## fergusonite LaNbO4 (C2/c, No. 15)
PBEsol results
unit-cell volume (Z = 4): 326.3 Å³
volume per atom: 13.59 Å³

## TlSe-type TlInTe2
PBEsol results
unit cell volume (16 atoms): 498.9 Å³

## cubic TiLaO3 (Pm-3m, No. 221)
PBEsol results
volume of the unit cell (Z = 1): 59.64 Å³

## SrZr3N3S2F (Amm2)
r2SCAN results
cell volume V (20 atoms): 347.0 Å³
volume per atom: 17.35 Å³

## AgBC4P4 (P-43m, No. 215)
HSE06 results
unit-cell volume (Z = 1): 278.4 Å³

## ZrB12 (Fm-3m, No. 225)
PBEsol results
volume of the conventional unit cell: 399.4 Å³
number of atoms in the cell: 52
volume per atom: 7.681 Å³

## LaSr3Pd (I4mm)
HSE03 results
unit cell volume (10 atoms): 447.9 Å³
volume per atom: 44.79 Å³

## marcasite FeTe2 (Pnnm)
WC results
cell volume V (6 atoms): 126.6 Å³
volume per atom: 21.10 Å³

## NbSn2 (I4/mmm, No. 139)
r2SCAN+D3(BJ)-ATM results
unit cell volume (6 atoms): 122.9 Å³
volume per atom: 20.49 Å³

## beta-SbO2
r2SCAN results
unit cell volume: 309.1 Å³
number of atoms in the cell: 24
volume per atom: 12.88 Å³

## Mg2Zn2Cd2SSe5 (P3m1)
PBE results
cell volume V (Z = 1): 313.2 Å³
volume per atom: 26.10 Å³

## In2GaAsSb2 (P-4m2)
HSE06 results
cell volume: 367.5 Å³
number of atoms in the cell: 12
volume per atom: 30.63 Å³

## YPb (I41/amd, No. 141)
r2SCAN results
volume of the unit cell (16 atoms): 465.0 Å³

## SnTi3C2Ge2 (P3m1, No. 156)
PBE results
conventional cell volume (Z = 1): 141.0 Å³

## AuTlI4 (C2/m)
LDA results
cell volume V: 431.8 Å³
number of atoms in the cell: 12

## Lu2O3 (R-3c, No. 167)
r2SCAN+D3(BJ) results
unit cell volume (hexagonal axes): 404.5 Å³
number of formula units Z: 6

## SrCa2WN4 (Pbca, No. 61)
r2SCAN results
cell volume V (64 atoms): 1067 Å³

## cubic KAlO2
PW91 results
unit cell volume (Z = 8): 528.9 Å³
volume per atom: 16.53 Å³

## La2PdCu (Fm-3m, No. 225)
PBEsol results
unit cell volume: 374.9 Å³
number of atoms in the cell: 16

## Mg23Sb3N3 (P4mm, No. 99)
r2SCAN results
unit cell volume: 1116 Å³
number of atoms in the cell: 58
volume per atom: 19.25 Å³

## Ta8InBi (I4mm)
r2SCAN+rVV10 results
volume of the unit cell: 399.0 Å³
number of atoms in the cell: 20
volume per atom: 19.95 Å³

## La6As2Te3S (C2/m, No. 12)
r2SCAN+rVV10 results
unit cell volume: 738.7 Å³
number of formula units Z: 2
volume per atom: 30.78 Å³

## Ge2ZrTiO6 (Fm-3m, No. 225)
r2SCAN results
cell volume: 504.6 Å³
number of formula units Z: 4
volume per atom: 12.62 Å³

## LaYAl2O6 (R32)
r2SCAN results
cell volume V (hexagonal axes, 30 atoms): 315.8 Å³
volume per atom: 10.53 Å³